Calculated properties

Task: estimate the r²SCAN+rVV10 result for K2BaHg2Se4 in C2/m.
Answer: Ba NQCC (absolute value) 50.9 MHz and highest Ba NQR frequency 25.7 MHz

Q: What does DFT (r2SCAN) give for RhAcSbO in P4/nmm?
A: The Sb NQCC (absolute value) is 60.6 MHz, the highest Sb NQR frequency is 18.2 MHz, the O-site Vzz is 0.65 ×10²¹ V/m², the asymmetry parameter η of the O EFG tensor is 0.00, the O NQCC (absolute value) is 0.405 MHz and the highest O NQR frequency is 0.121 MHz.

Task: estimate the DFT (r2SCAN) result for DyRuB2 in Pnma.
Answer: B NQCC (absolute value) 0.279 MHz and highest B NQR frequency 0.156 MHz

Q: What does DFT (r2SCAN) give for Sn3Rh2NiSc2La in Amm2?
A: The Sc NQCC (absolute value) is 11.4 MHz, the highest Sc NQR frequency is 2.45 MHz, the Ni-site Vzz is 4.55 ×10²¹ V/m², the asymmetry parameter η of the Ni EFG tensor is 0.14, the Ni NQCC (absolute value) is 17.8 MHz and the highest Ni NQR frequency is 8.94 MHz.

Task: estimate the r²SCAN+rVV10 result for Hg2AsCl in Pmma.
Answer: Cl NQCC (absolute value) 15.7 MHz and highest Cl NQR frequency 7.91 MHz

Q: What does DFT (r2SCAN) give for BiCo2Ti8 in C2/m?
A: The Bi NQCC (absolute value) is 182 MHz and the highest Bi NQR frequency is 29.7 MHz.

Task: estimate the DFT (r2SCAN) result for Ga4Cu2Mg in C2/m.
Answer: Cu NQCC (absolute value) 9.66 MHz, highest Cu NQR frequency 5.10 MHz, Ga-site Vzz 2.63 ×10²¹ V/m², asymmetry parameter η of the Ga EFG tensor 0.41, Ga NQCC (absolute value) 10.9 MHz and highest Ga NQR frequency 5.59 MHz

Task: estimate the DFT (r2SCAN) result for Zn4LaSr in Pmmm.
Answer: La NQCC (absolute value) 44.3 MHz and highest La NQR frequency 9.44 MHz

Task: estimate the r²SCAN+U+rVV10 result for C12H22Cl2CoN2O12 in P-1.
Answer: Co NQCC (absolute value) 116 MHz, highest Co NQR frequency 23.8 MHz, Cl-site Vzz 35.0 ×10²¹ V/m², asymmetry parameter η of the Cl EFG tensor 0.16, Cl NQCC (absolute value) 69.1 MHz and highest Cl NQR frequency 34.7 MHz

Q: What does DFT (r2SCAN) give for Rh4CaNaGe4 in P4/mmm?
A: The Ca NQCC (absolute value) is 2.31 MHz, the highest Ca NQR frequency is 0.496 MHz, the Rh-site Vzz is 1.40 ×10²¹ V/m² and the asymmetry parameter η of the Rh EFG tensor is 0.01.

Task: estimate the DFT (r2SCAN) result for In2Pd3Ba in P6/mmm.
Answer: Pd NQCC (absolute value) 86.3 MHz, highest Pd NQR frequency 23.5 MHz, In-site Vzz -12.2 ×10²¹ V/m², asymmetry parameter η of the In EFG tensor 0.00, In NQCC (absolute value) 229 MHz and highest In NQR frequency 38.1 MHz

Q: What does DFT (r2SCAN) give for AlGa2Ni9 in P4/mmm?
A: The Al NQCC (absolute value) is 0.309 MHz and the highest Al NQR frequency is 0.093 MHz.